Computed values

At the vdW-DF-cx level, Tl2SrF4 (space group I4/mmm) shows a cell volume V (Z = 2) of 276.4 Å³.
At the r²SCAN+D3(BJ) level, SnTiS₂Se₂ (space group P1̄) shows a cell volume V of 138.9 Å³, a number of atoms in the cell of 6 and a volume per atom of 23.14 Å³.
According to r2SCAN, BaRh6Ge4 (space group P-6m2) has a cell volume V (Z = 1) of 177.2 Å³ and a volume per atom of 16.11 Å³.
According to WC, half-Heusler ScNiSb (space group F-43m) has a cell volume V (Z = 4) of 221.0 Å³.
At the SevenNet-0 (machine-learned potential) level, copper indium sulfide (CuInS₂) (space group P6₃/mmc) shows a cell volume V of 187.2 Å³, a number of formula units Z of 2 and a volume per atom of 23.40 Å³.
At the PBEsol level, Al₃NO₃ (space group R3̄m) shows a cell volume V (hexagonal axes) of 384.1 Å³ and a number of atoms in the cell of 42.
According to r2SCAN, In₆Al₇ (space group R3̄m) has a cell volume V (hexagonal axes, 39 atoms) of 814.3 Å³.
At the PBE0 level, Ba₂B₁₀O₁₇ (space group P1̄) (remark: it relaxed far from the starting structure) shows a cell volume V of 634.5 Å³ and a number of atoms in the cell of 58.
At the MACE-MPA-0 (machine-learned potential) level, Mo₂IrCu (space group Fmmm) shows a cell volume V of 229.9 Å³, a number of atoms in the cell of 16 and a volume per atom of 14.37 Å³.
At the HSE06 level, NbZrTi₂As₂ (space group Cmcm) shows a cell volume V (Z = 4) of 401.9 Å³.
According to PET-OMat-S (machine-learned potential), RuAl₅ (space group P2/m) has a cell volume V (6 atoms) of 91.59 Å³.
At the HSE06+D3 level, CdGa₄Sb₄Se (space group R3m) shows a cell volume V (hexagonal axes, 30 atoms) of 830.7 Å³.
According to PBEsol, LiTaO3 (space group Cmcm) has a cell volume V (20 atoms) of 279.5 Å³.
According to r2SCAN, Sr2ZrTiO6 (space group Pm) has a cell volume V of 175.0 Å³, a number of formula units Z of 1 and a volume per atom of 17.50 Å³.
At the PBEsol level, Cu₂AgSn₂ (space group P3m1) shows a cell volume V of 90.90 Å³ and a number of atoms in the cell of 5.
According to PBEsol, Pt₃Zn₂ (space group P4/mmm) has a cell volume V of 141.7 Å³ and a number of formula units Z of 2.
According to optPBE-vdW, Cs4Ca4SbPAs2 (space group I4mm) has a cell volume V (24 atoms) of 925.8 Å³.
According to PBEsol, Ca8Zn6CdSn (space group Cmmm) has a cell volume V of 785.7 Å³ and a number of atoms in the cell of 32.
At the PBEsol level, half-Heusler TiRhSb shows a cell volume V of 223.4 Å³, a number of formula units Z of 4 and a volume per atom of 18.61 Å³.
At the r2SCAN level, YPt₂In (space group P6₃/mmc) shows a cell volume V of 161.5 Å³, a number of atoms in the cell of 8 and a volume per atom of 20.19 Å³.
At the r2SCAN level, WMoN₂ (space group P6₃/mmc) shows a cell volume V of 80.30 Å³, a number of atoms in the cell of 8 and a volume per atom of 10.04 Å³.
According to r2SCAN, Cd₃Mg₂Se₃TeS (space group Cm) has a cell volume V of 563.4 Å³ and a number of atoms in the cell of 20.
According to r2SCAN, Pt₂Al₃ (space group P3̄m1) has a cell volume V (5 atoms) of 79.59 Å³ and a volume per atom of 15.92 Å³.
According to PET-OMAD-S (machine-learned potential), strontium hexaboride (SrB₆) (space group Pm3̄m) has a cell volume V of 72.73 Å³, a number of formula units Z of 1 and a volume per atom of 10.39 Å³.